Calculated properties

Compound; Symmetry; Method; Remark; Result
ordered GaP₀.₂As₀.₂Sb₀.₆; R3m; HSE; -; "volume of the conventional unit cell (hexagonal axes) 779.0 Å³; number of atoms in the cell 30"
KFe₆Au₄; Fddd; GGA-PBE; -; "volume of the conventional unit cell 1572 Å³; number of atoms in the cell 88"
Eu₂Cu₂SiGe; P-6m2; HISS; doubtful: it relaxed to a cell whose proportions differ from the given one's by over 8%; "volume of the conventional unit cell 135.4 Å³; number of formula units Z 1; volume per atom 22.56 Å³"
KAuCdS₂; P2/c; PET-OMat-S (machine-learned potential); -; "volume of the conventional unit cell 275.4 Å³; number of atoms in the cell 10"
BaBF₄I; F-43m; PET-MAD-S 1.6 (machine-learned potential); -; "volume of the conventional unit cell 524.5 Å³; number of atoms in the cell 28; volume per atom 18.73 Å³"
Pd₂Cu₂Ag₃; Cm; GGA-PBEsol; -; volume of the conventional unit cell (Z = 2) 203.8 Å³
Si₃C; P-4m2; PET-OMAD-S (machine-learned potential); -; "volume of the conventional unit cell 58.37 Å³; number of atoms in the cell 4; volume per atom 14.59 Å³"
ScGe₂SbSe₅; Cm; HSE12+SOC; -; volume of the conventional unit cell (Z = 2) 468.4 Å³
Co₄Pt₅Zn; P4/mmm; GGA-PBEsol; -; "volume of the conventional unit cell 131.7 Å³; number of atoms in the cell 10"
Ba2EuBiO6; P-1; r2SCAN+rVV10; -; "volume of the conventional unit cell 160.8 Å³; number of atoms in the cell 10"
WAl₃; I4/mmm; GGA-PBEsol; -; "volume of the conventional unit cell (Z = 2) 119.3 Å³; volume per atom 14.91 Å³"
Ag₄CuIn; Amm2; GGA-PBEsol; -; "volume of the conventional unit cell (Z = 2) 199.5 Å³; volume per atom 16.62 Å³"
CaMg₅Zn₂; Immm; DFT-LDA; -; "volume of the conventional unit cell 331.4 Å³; number of formula units Z 2; volume per atom 20.71 Å³"
RbTl₂WF₆; C2/m; r2SCAN+U; -; "volume of the conventional unit cell 389.8 Å³; number of atoms in the cell 20"
ordered Cs₀.₂₅Rb₀.₇₅GdSe₂; R-3m; MACE-MPA-0 (machine-learned potential); -; volume of the conventional unit cell (hexagonal axes, 48 atoms) 1568 Å³
BaCaPb; P4/nmm; SevenNet-0 (machine-learned potential); doubtful: it relaxed to a cell whose proportions differ from the given one's by over 8%; "volume of the conventional unit cell 242.3 Å³; number of formula units Z 2"
Sr₂BiTaO₆; P4/mmm; SevenNet-0 (machine-learned potential); -; "volume of the conventional unit cell 155.6 Å³; number of atoms in the cell 10"
CaAc₂Sb₄; P-4m2; GGA-PBE; -; "volume of the conventional unit cell (Z = 1) 251.2 Å³; volume per atom 35.88 Å³"
YAl₇N₈; Cmmm; PET-OMat-S+D3(BJ) (machine-learned potential); -; "volume of the conventional unit cell 289.6 Å³; number of formula units Z 2"
Fe₂VSn; Fm-3m; RPBE; -; "volume of the conventional unit cell 224.5 Å³; number of formula units Z 4"
tetragonal strontium hafnate; I4/mcm; SevenNet-l3i5 (machine-learned potential); -; "volume of the conventional unit cell 278.4 Å³; number of formula units Z 4"
GaBNP; P3m1; PET-OMat-S (machine-learned potential); -; volume of the conventional unit cell (Z = 1) 48.22 Å³
cadmium germanium phosphide; Pna2₁; r²SCAN; -; volume of the conventional unit cell (16 atoms) 360.2 Å³
MgMnSe₂; Cm; PET-OMat-S+D3(BJ) (machine-learned potential); -; volume of the conventional unit cell (Z = 6) 605.2 Å³
ZnCdGa4O8; F-43m; GGA-PBEsol; -; "volume of the conventional unit cell 614.9 Å³; number of formula units Z 4"
CaSn₂N₂; P-3m1; optB86b-vdW; -; volume of the conventional unit cell (Z = 1) 88.35 Å³
SrRh₂GeSi; I4mm; GGA-PBEsol; -; "volume of the conventional unit cell (10 atoms) 179.8 Å³; volume per atom 17.98 Å³"
Li₇Pb₂; P-3m1; r²SCAN; -; "volume of the conventional unit cell (Z = 1) 166.2 Å³; volume per atom 18.47 Å³"
BaHgSe2; Pmc21; revPBE+D3; -; "volume of the conventional unit cell 488.8 Å³; number of atoms in the cell 16; volume per atom 30.55 Å³"
D022 NbNi₃; -; HSE; -; "volume of the conventional unit cell (8 atoms) 95.49 Å³; volume per atom 11.94 Å³"
RhCuAl₂; P4/mmm; GGA-PBEsol; -; volume of the conventional unit cell (4 atoms) 52.54 Å³
lithium hexafluorotantalate; P4₂/mcm; GGA-PBEsol; -; volume of the conventional unit cell (16 atoms) 196.1 Å³